Calculated properties

[SevenNet-l3i5 (machine-learned potential)] Mn3Pd (Pm-3m) (remark: not the ground state): conventional cell volume (4 atoms) = 47.58 Å³
[r²SCAN] Ti3SiC (Pm-3m): conventional cell volume = 69.60 Å³, number of atoms in the cell = 5
[PBEsol] FeO (iron monoxide) (P4_2/mmc) (remark: not the ground state): conventional cell volume (Z = 2) = 38.88 Å³
[r²SCAN+rVV10] Rb3Cu2PuCl9 (C2/m): conventional cell volume (30 atoms) = 784.8 Å³, volume per atom = 26.16 Å³
[PBEsol] cesium rubidium palladium chloride (CsRbPdCl6) (F-43m): conventional cell volume = 1003 Å³, number of formula units Z = 4, volume per atom = 27.87 Å³
[PBE] Ti7Nb (Im-3m): conventional cell volume = 275.8 Å³, number of formula units Z = 2, volume per atom = 17.24 Å³
[PET-OMat-S (machine-learned potential)] Hf4ZrC2N3 (Imm2): conventional cell volume (20 atoms) = 242.4 Å³, volume per atom = 12.12 Å³
[MACE-MPA-0 (machine-learned potential)] intermetallic Sc3Pd2Ag (P4/mmm): conventional cell volume (6 atoms) = 113.6 Å³